Calculated properties

With r2SCAN, we obtain for Li2SeO4 (lithium selenate) [#122] a cell volume V of 324.8 Å³, a number of formula units Z of 4 and a volume per atom of 11.60 Å³.